MnPd2Au3 (Fddd) / r2SCAN meta-GGA / states at the Fermi level: 0.32 per eV per atom
tetragonal Ba$_{2}$Ca$_{2}$SbTe$_{2}$Cl (I4/mmm, no. 139) / DFT (PBEsol) / formation energy: -1.61 eV per atom
tetragonal CaPdAlSi$_{2}$ (I$\bar{4}$m2, no. 119) / r2SCAN meta-GGA / colour CIELAB (L*): 72 / colour CIELAB (a*): 2 / colour CIELAB (b*): -4 / colour CIELAB (C*): 4
ZrSiS/antimonene monolayer contact / r2SCAN+rVV10 / unrelaxed work of separation: 0.301 J/m² / spacing: 3.108 Å / work function of the contact: 4.811 eV / change of vacuum level on adding the sheet: -0.119 eV